Within r2SCAN, La2ScRh4Sn3 (P-4m2, no. 115) is found to have a density of states at the Fermi level of 0.67 per eV per atom.
MgTi (P4/nmm, no. 129) was studied in r2SCAN, where its density of states at the Fermi level equals 0.51 per eV per atom.
Within r2SCAN+U, CaW3O9 (P21/m, no. 11) is found to have a density of states at the Fermi level of 0.11 per eV per atom.
YNi6Si6 (P-4b2, no. 117) was studied in r2SCAN, where its density of states at the Fermi level equals 0.27 per eV per atom.
Y4Mg3Bi (R-3m) was studied in r2SCAN, where its density of states at the Fermi level equals 0.70 per eV per atom.
Pt8Cu2Al (C2/m, no. 12) was studied in r2SCAN, where its density of states at the Fermi level equals 0.67 per eV per atom.
Sc4PdSnO (Cmcm, no. 63) was studied in r2SCAN, where its density of states at the Fermi level equals 0.45 per eV per atom.
Ag3Cl8 (C2/m, no. 12) was studied in r2SCAN+rVV10, where its density of states at the Fermi level equals 0.11 per eV per atom.
Mg5PdZn2 (I4/mcm, no. 140) was studied in r2SCAN, where its density of states at the Fermi level equals 0.35 per eV per atom.
Ni6RhPd (P4/mmm, no. 123) was studied in r2SCAN, where its density of states at the Fermi level equals 1.07 per eV per atom.
Within r2SCAN, Y6MgCo2 (Immm, no. 71) is found to have a density of states at the Fermi level of 1.04 per eV per atom.
MnNi4Pt (Cmmm, no. 65) was studied in r2SCAN, where its density of states at the Fermi level equals 0.67 per eV per atom.
Hf3Co8In (P3m1, no. 156) was studied in r2SCAN, where its density of states at the Fermi level equals 0.95 per eV per atom.
Ti2IrPd (P4/mmm, no. 123) was studied in r2SCAN, where its density of states at the Fermi level equals 0.86 per eV per atom.
BaAl2 (C2/m, no. 12) was studied in r2SCAN, where its density of states at the Fermi level equals 0.48 per eV per atom.
KLuAgTe3 (P21/m) was studied in r2SCAN+rVV10, where its density of states at the Fermi level equals 0.35 per eV per atom.
Within r2SCAN, LaTh3N4 (Cmmm, no. 65) is found to have a density of states at the Fermi level of 0.38 per eV per atom.
LaPtCu4 (P-6m2, no. 187) was studied in r2SCAN, where its density of states at the Fermi level equals 0.43 per eV per atom.
Ag5Sn2Te7 (C2) was studied in r2SCAN+rVV10, where its density of states at the Fermi level equals 0.37 per eV per atom.
HfZrInC (P-3m1, no. 164) was studied in r2SCAN, where its density of states at the Fermi level equals 0.24 per eV per atom.
Ti3TaFe2 (P4/mmm, no. 123) was studied in r2SCAN, where its density of states at the Fermi level equals 0.67 per eV per atom.
La4Co3In16 (P4/mmm, no. 123) was studied in r2SCAN, where its density of states at the Fermi level equals 0.27 per eV per atom.